First-principles data

SevenNet-l3i5 (machine-learned potential) gives TaFeBa2O6 [P4/mmm, no. 123] a cell volume V of 139.1 Å³ and a number of formula units Z of 1.

HSE06 predicts that NbB [P21/m] has a volume of the conventional unit cell (4 atoms) of 45.06 Å³.

HSE06 gives Zn11Ba3 [Immm, no. 71] a unit cell volume (Z = 2) of 635.9 Å³.

PET-OMat-S+D3(BJ) (machine-learned potential) predicts that Rb3RhH6 [Fm-3m] has a volume of the unit cell (40 atoms) of 643.0 Å³.

r²SCAN gives PtHfS4 [I41md, no. 109] a conventional cell volume of 492.0 Å³, a number of atoms in the cell of 24 and a volume per atom of 20.50 Å³.

r²SCAN gives Zn3AuCaSr [Cm, no. 8] a unit cell volume (12 atoms) of 266.3 Å³.

r²SCAN gives N2H7AgAl2F8 [P1, no. 1] a unit cell volume of 193.4 Å³ and a number of atoms in the cell of 20.

GGA-PBEsol predicts that VTi2ZrGe4 [Pmmm, no. 47] has a conventional cell volume (Z = 1) of 127.4 Å³.

PET-OMat-S (machine-learned potential) gives Sn6SSe2Te3 [C2/m, no. 12] a conventional cell volume of 713.0 Å³ and a number of atoms in the cell of 24.

PET-OMat-S (machine-learned potential) gives Al6Co2RhRu3 [Cm, no. 8] a conventional cell volume of 310.7 Å³ and a number of atoms in the cell of 24.

GGA-PBEsol gives Cd4Mg2SeS3Te2 [P1, no. 1] a cell volume (Z = 1) of 330.8 Å³.

r2SCAN+rVV10 predicts that KAsS2 [C2/c, no. 15] has a unit cell volume (Z = 4) of 440.2 Å³ and a volume per atom of 27.51 Å³.